Q: What does r2SCAN give for Sc6CuGa2 in P-62m, hexagonal?
A: The E_f is -0.39 eV per atom.